Calculations on Mg2ZnS3 (Cmc21) (temperature: 600, bands: hse06, carriers: electrons, doping: 19) with AMSET without the carriers' screening of phonons (r²SCAN's bands fitted to HSE06's, with spin-orbit coupling) yield a mobility of electrons at 600 K by AMSET of 48 cm²/(V s), a mobility of electrons at 600 K by AMSET along the second-best axis of 46 cm²/(V s), a share of polar phonons in the pure crystal's scattering of electrons at 600 K of 93 %, a rate at which polar phonons scatter electrons in the pure crystal at 600 K of 128.9 per ps, a mobility with 10¹⁹ electrons per cm³ at 600 K by AMSET of 35 cm²/(V s) and a conductivity with 10¹⁹ electrons per cm³ at 600 K by AMSET of 56 S/cm. With r²SCAN+rVV10, we obtain for InSe (0001) [P6₃/mmc] covered by cubic TaIr₃ (110) (remark: this method failed a lab check: work of separation) a work of separation of 1.25 J/m². Calculations on monoclinic Sc₂GeTe₄ (C2/m) with r²SCAN+rVV10 yield an elastic constant (C44) of 24.7 GPa, an elastic constant (C55) of 23.7 GPa, an elastic constant (C66) of 27.0 GPa, an elastic constant (C15) of -5.7 GPa, an elastic constant (C25) of -0.3 GPa and an elastic constant (C35) of 2.0 GPa. Calculations on BaPdP2O7 (Pnma) with r²SCAN shifted to the HSE06 gap yield a refractive index at long wavelengths of 1.75, an electronic permittivity of 3.08, a refractive index at 589 nm of 1.79, a birefringence at long wavelengths of 0.075, a birefringence at 589 nm of 0.086 and an onset of direct absorption at 1 per μm of 4.74 eV. Calculations on hexagonal ordered WTe₀.₅Se₁.₅ (P6̄m2) with r²SCAN+rVV10 yield an energy above hull of 33 meV/atom, a cohesive energy of 5.02 eV/atom, a density of 9.29 g/cm³ and a formation energy with spin-orbit coupling of -0.430 eV/atom. With DFT (r2SCAN), we obtain for non-crystalline Zr₅₁Mo₄₉ (at.%) (remark: a learned potential made the glass; this method failed its lab check) a total thermal conductivity (600 K) of 12.0 W/(m K). Calculations on a sheet of LaHBr2 (P63/mmc) (1 layer) with MACE-MPA-0+D3(BJ) (machine-learned potential) yield a cleavage energy of 0.2 J/m². Calculations on amorphous Sb31Ge11S33Se25 with r²SCAN+rVV10 (remark: a learned potential made the glass; this method failed its lab check; its conductivities tend to be low) yield a Allen-Feldman thermal conductivity (100 K) of 0.145 W/(m K), a Allen-Feldman thermal conductivity (150 K) of 0.156 W/(m K), a Allen-Feldman thermal conductivity (200 K) of 0.161 W/(m K), a Allen-Feldman thermal conductivity (250 K) of 0.164 W/(m K), a Allen-Feldman thermal conductivity (400 K) of 0.167 W/(m K) and a Allen-Feldman thermal conductivity (500 K) of 0.168 W/(m K).